Rb3LiZn2F9 (P-3m1) by r²SCAN → states at the Fermi level per eV per atom of its element (Zn 3d) 0.43, states at the Fermi level per eV per atom of its element (F 2p) 0.24
intermetallic Mg₂HfZr₂ (I4/mmm) by r²SCAN → states at the Fermi level per eV per atom of its element (Hf 5d) 0.41, states at the Fermi level per eV per atom of its element (Zr 4d) 1.03
yttrium tin bismuth telluride Y₆SnBi₂Te₃ (C2/m) by r2SCAN+rVV10 → states at the Fermi level per eV per atom of its element (Te 5p) 0.060
intermetallic Pd₈AuGa₂ (C2/m) by r²SCAN → states at the Fermi level per eV per atom of its element (Pd 4d) 0.43, states at the Fermi level per eV per atom of its element (Au 5d) 0.13, states at the Fermi level per eV per atom of its element (Ga 4s) 0.076, states at the Fermi level per eV per atom of its element (Ga 4p) 0.26
yttrium scandium phosphide Y₂ScP₃ (I4/mmm) by r²SCAN → states at the Fermi level per eV per atom of its element (Y 4d) 0.085, states at the Fermi level per eV per atom of its element (Sc 3d) 0.086, states at the Fermi level per eV per atom of its element (P 3p) 0.077
delta′-dititanium nitride (I4₁/amd) by r²SCAN → states at the Fermi level per eV per atom of its element (Ti 3d) 0.57, states at the Fermi level per eV per atom of its element (N 2p) 0.040
AsS₃Sc₆ (P2₁/m) by r²SCAN → states at the Fermi level per eV per atom of its element (Sc 3d) 0.81, states at the Fermi level per eV per atom of its element (As 4s) 0.007, states at the Fermi level per eV per atom of its element (As 4p) 0.053, states at the Fermi level per eV per atom of its element (S 3p) 0.045
GeSe₆Sn₅ (C2/m) by r2SCAN+rVV10 → states at the Fermi level per eV per atom of its element (Sn 5s) 0.00, states at the Fermi level per eV per atom of its element (Sn 5p) 0.002, states at the Fermi level per eV per atom of its element (Ge 4s) 0.00, states at the Fermi level per eV per atom of its element (Ge 4p) 0.002, states at the Fermi level per eV per atom of its element (Se 4p) 0.001
intermetallic Rh₃Bi (Pm3̄m) by r²SCAN → states at the Fermi level per eV per atom of its element (Rh 4d) 0.46, states at the Fermi level per eV per atom of its element (Bi 6s) 0.022, states at the Fermi level per eV per atom of its element (Bi 6p) 0.013
NbPSe (Immm) by r²SCAN → states at the Fermi level per eV per atom of its element (Nb 4d) 0.61, states at the Fermi level per eV per atom of its element (P 3p) 0.13, states at the Fermi level per eV per atom of its element (Se 4p) 0.18
intermetallic Sr₂AgIn₂ (Amm2) by r²SCAN → states at the Fermi level per eV per atom of its element (Sr 4d) 0.37, states at the Fermi level per eV per atom of its element (Ag 4d) 0.038, states at the Fermi level per eV per atom of its element (In 5s) 0.031, states at the Fermi level per eV per atom of its element (In 5p) 0.62
YGa3 (R-3m) by r²SCAN → states at the Fermi level per eV per atom of its element (Y 4d) 0.33, states at the Fermi level per eV per atom of its element (Ga 4s) 0.062, states at the Fermi level per eV per atom of its element (Ga 4p) 0.17
SrBi3 (Immm) by r2SCAN+rVV10 → states at the Fermi level per eV per atom of its element (Sr 4d) 0.26, states at the Fermi level per eV per atom of its element (Bi 6s) 0.029, states at the Fermi level per eV per atom of its element (Bi 6p) 0.52
ScNi (Pm-3m) by r²SCAN → states at the Fermi level per eV per atom of its element (Sc 3d) 0.53, states at the Fermi level per eV per atom of its element (Ni 3d) 0.45
rubidium uranium hafnium telluride Rb₂U₂HfTe₆ (C2/m) by r2SCAN+rVV10 → states at the Fermi level per eV per atom of its element (U 6d) 0.048, states at the Fermi level per eV per atom of its element (U 5f) 0.13, states at the Fermi level per eV per atom of its element (Hf 5d) 0.064, states at the Fermi level per eV per atom of its element (Te 5s) 0.00, states at the Fermi level per eV per atom of its element (Te 5p) 0.014
strontium platinum oxide SrPt₂O₄ (I4₁/a) by r²SCAN → states at the Fermi level per eV per atom of its element (Sr 4d) 0.041, states at the Fermi level per eV per atom of its element (Pt 5d) 0.87, states at the Fermi level per eV per atom of its element (O 2p) 0.37
intermetallic V₃WCr₂ (P4/mmm) by r²SCAN → states at the Fermi level per eV per atom of its element (V 3d) 0.78, states at the Fermi level per eV per atom of its element (W 5d) 0.52, states at the Fermi level per eV per atom of its element (Cr 3d) 0.62
lanthanum hafnium zirconium phosphide La₂HfZrP₄ (P2/m) by r²SCAN → states at the Fermi level per eV per atom of its element (La 5d) 0.39, states at the Fermi level per eV per atom of its element (La 4f) 0.12, states at the Fermi level per eV per atom of its element (Hf 5d) 0.59, states at the Fermi level per eV per atom of its element (Zr 4d) 0.81, states at the Fermi level per eV per atom of its element (P 3p) 0.11
intermetallic Sc₂CoNi (Amm2) by r²SCAN → states at the Fermi level per eV per atom of its element (Sc 3d) 0.62, states at the Fermi level per eV per atom of its element (Co 3d) 0.79, states at the Fermi level per eV per atom of its element (Ni 3d) 0.34
intermetallic Y₂Au₂Sn₃ (Cmcm) by r²SCAN → states at the Fermi level per eV per atom of its element (Y 4d) 0.41, states at the Fermi level per eV per atom of its element (Au 5d) 0.053, states at the Fermi level per eV per atom of its element (Sn 5s) 0.040, states at the Fermi level per eV per atom of its element (Sn 5p) 0.25
intermetallic Sc₂ZrZn₃ (P4/mmm) by r²SCAN → states at the Fermi level per eV per atom of its element (Sc 3d) 1.05, states at the Fermi level per eV per atom of its element (Zr 4d) 1.01, states at the Fermi level per eV per atom of its element (Zn 3d) 0.015
ScAs (scandium monoarsenide) (P6₃/mmc) by r²SCAN → states at the Fermi level per eV per atom of its element (Sc 3d) 0.18, states at the Fermi level per eV per atom of its element (As 4s) 0.00, states at the Fermi level per eV per atom of its element (As 4p) 0.048
MgAg3Zn8 (P3m1) by r²SCAN → states at the Fermi level per eV per atom of its element (Ag 4d) 0.036, states at the Fermi level per eV per atom of its element (Zn 3d) 0.005
yttrium manganese boride Y₂MnB₆ (Pbam) by r²SCAN → states at the Fermi level per eV per atom of its element (Y 4d) 0.16, states at the Fermi level per eV per atom of its element (Mn 3d) 0.76, states at the Fermi level per eV per atom of its element (B 2p) 0.091
La2ScAlO (P4/mmm) by r²SCAN → states at the Fermi level per eV per atom of its element (La 5d) 1.27, states at the Fermi level per eV per atom of its element (La 4f) 0.18, states at the Fermi level per eV per atom of its element (Sc 3d) 1.16, states at the Fermi level per eV per atom of its element (Al 3p) 0.72, states at the Fermi level per eV per atom of its element (O 2p) 0.036
scandium iron aluminum germanide Sc₃FeAl₃Ge₂ (P6̄2m) by r²SCAN → states at the Fermi level per eV per atom of its element (Sc 3d) 0.24, states at the Fermi level per eV per atom of its element (Fe 3d) 0.40, states at the Fermi level per eV per atom of its element (Al 3p) 0.044, states at the Fermi level per eV per atom of its element (Ge 4s) 0.002, states at the Fermi level per eV per atom of its element (Ge 4p) 0.029
intermetallic Sc₂Cu₃Ga (Fmmm) by r²SCAN → states at the Fermi level per eV per atom of its element (Sc 3d) 0.86, states at the Fermi level per eV per atom of its element (Cu 3d) 0.10, states at the Fermi level per eV per atom of its element (Ga 4s) 0.031, states at the Fermi level per eV per atom of its element (Ga 4p) 0.65
Sc5Mg4Ag (P4/mmm) by r²SCAN → states at the Fermi level per eV per atom of its element (Sc 3d) 1.23, states at the Fermi level per eV per atom of its element (Ag 4d) 0.064
Ca3MgAl (Cmcm) by r²SCAN → states at the Fermi level per eV per atom of its element (Ca 3d) 0.57, states at the Fermi level per eV per atom of its element (Al 3p) 0.75
nickel titanium telluride NiTiTe₂ (Pmna) by r2SCAN+rVV10 → states at the Fermi level per eV per atom of its element (Ni 3d) 0.17, states at the Fermi level per eV per atom of its element (Ti 3d) 0.44, states at the Fermi level per eV per atom of its element (Te 5s) 0.006, states at the Fermi level per eV per atom of its element (Te 5p) 0.13
Y3Pd4Ge4 (Immm) by r²SCAN → states at the Fermi level per eV per atom of its element (Y 4d) 0.65, states at the Fermi level per eV per atom of its element (Pd 4d) 0.39, states at the Fermi level per eV per atom of its element (Ge 4s) 0.022, states at the Fermi level per eV per atom of its element (Ge 4p) 0.54
Hf2Ni3Al (P63/mmc) by r²SCAN → states at the Fermi level per eV per atom of its element (Hf 5d) 1.11, states at the Fermi level per eV per atom of its element (Ni 3d) 0.56, states at the Fermi level per eV per atom of its element (Al 3p) 0.31